r²SCAN+rVV10 gives AuTeSe (space group P2/c) an energy above hull of 41 meV/atom, a cohesive energy of 3.06 eV/atom, a states at Fermi level of 0.20 per eV per atom, an unenhanced Sommerfeld coefficient of 1.44 mJ/(mol K²), a density of 9.02 g/cm³ and a formation energy with spin-orbit coupling of -0.056 eV/atom.